C10H10Br2O6 [#9]; r2SCAN+rVV10; mean atoms-in-molecules (AIM) charge on C: 0.58 e; mean atoms-in-molecules (AIM) charge on H: 0.14 e; mean atoms-in-molecules (AIM) charge on O: -1.19 e; mean atoms-in-molecules (AIM) charge on Br: -0.04 e
ErCo2B2 [#139]; r2SCAN meta-GGA; bare plasma frequency ω_pl: 4.56 eV; r.m.s. Fermi speed: 5.53 ×10⁵ m/s; bulk resistivity × electron mean free path: 13.5 ×10⁻¹⁶ Ω m²; ω_p,min: 4.09 eV; maximum plasma frequency: 5.39 eV; ρλ along the most favorable axis: 9.63 ×10⁻¹⁶ Ω m²
ordered Mg0.5Cd0.25Zn0.25S [#31]; r2SCAN meta-GGA; E_f: -1.27 eV per atom
C17H12Mn2O5 [#31]; r2SCAN+rVV10 shifted to the HSE06 gap; n(0): 1.99; high-frequency dielectric constant: 3.98; refractive index n (λ = 589 nm): 2.10; long-wavelength Δn: 0.074; Δn(589 nm): 0.144; Abbe number (ν_d): 11
Sn2PbSiO8 [#12]; DFT (PBEsol); E_f: -1.75 eV per atom
Sr3YFe2O9 [#164]; r2SCAN+U; magnetic moment on the iron atom: 3.16 μ_B
ordered InSb0.5As0.5 [#115]; r2SCAN+rVV10; heat capacity per unit mass at 300 K: 0.226 kJ/(kg K)
V14MoRu [#123]; r2SCAN meta-GGA; bare plasma frequency ω_pl: 6.11 eV; r.m.s. Fermi speed: 3.78 ×10⁵ m/s; bulk resistivity × electron mean free path: 5.37 ×10⁻¹⁶ Ω m²; ω_p,min: 6.10 eV; maximum plasma frequency: 6.13 eV; ρλ along the most favorable axis: 5.36 ×10⁻¹⁶ Ω m²
antifluorite Mg2Sn [Fm-3m], (111) surface; r2SCAN+rVV10; specific surface energy: 0.61 J/m2
Nb7Mn6 [#166]; PBEsol+DMFT; calculated E_gap: 0.00 eV
tetragonal spinel cadmium manganite, T/K = 300; r2SCAN+U; lattice thermal conductivity along the a axis within a single 100 nm grain: 7.8 W/m-K; grain-interior phonon thermal conductivity parallel to b at 100 nm grain size: 7.8 W/m-K; κ_L ∥ c (within one 100 nm grain): 3.3 W/m-K
HfAgZn [#187]; SevenNet-0 (machine-learned potential); lowest Γ-point phonon frequency excluding acoustic modes (imaginary reported as negative): 60.05 1/cm
TiNb2WC2 [#6], silicon atom occupying a carbon lattice site (next to 5 Nb and 1 Ti), 1 out of 8; HISS; DOS within ~0.4 eV of E_F: 0.309 states/eV per atom
C18H30N8NiO10 [P-1]; r2SCAN+rVV10; magnetic moment on the nickel atom: 1.68 μ_B
BeZn4Se5 [#82]; DFT (PBEsol); lowest Γ-point phonon frequency excluding acoustic modes (imaginary reported as negative): 79.51 1/cm; mean electronic dielectric constant ε_∞: 7.104; direction-averaged n(0): 2.665; optical birefringence (extraordinary minus ordinary): 0.003
ZrTa2MoS8 [#25], neutral vacancy on the sulfur sublattice (next to 2 Mo and 1 Ta), 24-atom host supercell; HSE06 hybrid DFT (remark: doubtful: the cells may be in different spin or electronic states, so their differences needn't come from the stated change); total spin magnetic moment of the cell: 0.003 μ_B; maximum site-projected spin moment: 0.130 μ_B
LuScCu2O2Te2 [#99], at the lattice parameters of LuScCu2O2Se2; PBEsol+U+D3(BJ)-ATM; lowest Γ-point phonon frequency excluding acoustic modes (imaginary reported as negative): 85.08 1/cm
SrHg3Ti4O12 [#148]; r2SCAN meta-GGA; mass density: 7.67 g/cm^3; energy relative to the most stable decomposition products: 35 meV per atom; energy of cohesion: 5.23 eV per atom
Mn2N [C2/m]; r2SCAN meta-GGA; mean Mn Bader volume: 11.5 Å3; mean N Bader volume: 10.1 Å3
PtSnSe [Pca21], self-trapped hole; r2SCAN meta-GGA (remark: no self-trapped carrier was found); E_trap: 0.00 eV
InGaB2N4 [I-42m], at 3 GPa; DFT (PBEsol) (remark: without LO-TO splitting); top zone-centre optical mode: 907 1/cm
MgYIr2Ga2 [#164]; r2SCAN meta-GGA; lowest Γ-point phonon frequency excluding acoustic modes (imaginary reported as negative): 75.34 1/cm
RbNaLiP [R3m]; r2SCAN+rVV10; valence-band hole effective mass within the ab plane: 0.83 mₑ; m_h* along c: 27 mₑ
Ir2NbAl [#123]; r2SCAN meta-GGA; plasma energy ħω_p along a: 6.8 eV; plasma energy along the c axis: 6.9 eV